YRh$_4$Sn$_6$ [I$\bar{4}$2m, no. 121] / r2SCAN / Fermi-level density of states g(E$_F$) in the presence of SOC 0.44 per eV per atom
Sr$_2$Ir$_2$In [C2/c, no. 15] / r2SCAN / Fermi-level density of states g(E$_F$) in the presence of SOC 0.63 per eV per atom
Nb$_4$AuC$_2$Sb [P$\bar{6}$m2, no. 187] / r2SCAN / Fermi-level density of states g(E$_F$) in the presence of SOC 0.36 per eV per atom
LaIrPd [Imma, no. 74] / r2SCAN / Fermi-level density of states g(E$_F$) in the presence of SOC 0.59 per eV per atom
Pt$_5$RhSe$_{12}$ [C2/m, no. 12] / r²SCAN+rVV10 / Fermi-level density of states g(E$_F$) in the presence of SOC 0.20 per eV per atom
SrAu$_5$Ge$_2$ [Immm, no. 71] / r2SCAN / Fermi-level density of states g(E$_F$) in the presence of SOC 0.29 per eV per atom
InGa2Bi2 [P4/mbm] / r²SCAN+rVV10 / Fermi-level density of states g(E$_F$) in the presence of SOC 0.43 per eV per atom
Rh4In3Sn [I4/mmm] / r2SCAN / Fermi-level density of states g(E$_F$) in the presence of SOC 0.32 per eV per atom
CaY$_2$Au$_6$ [P6/mmm, no. 191] / r2SCAN / Fermi-level density of states g(E$_F$) in the presence of SOC 0.57 per eV per atom
Tl$_3$Sc$_2$PaTe$_6$ [C2/m, no. 12] / r²SCAN+rVV10 / Fermi-level density of states g(E$_F$) in the presence of SOC 0.41 per eV per atom
PuCm$_2$O$_6$ [P$\bar{3}$m1, no. 164] / r²SCAN+U / Fermi-level density of states g(E$_F$) in the presence of SOC 0.36 per eV per atom
LaRhTl [P-62m] / r2SCAN / Fermi-level density of states g(E$_F$) in the presence of SOC 0.75 per eV per atom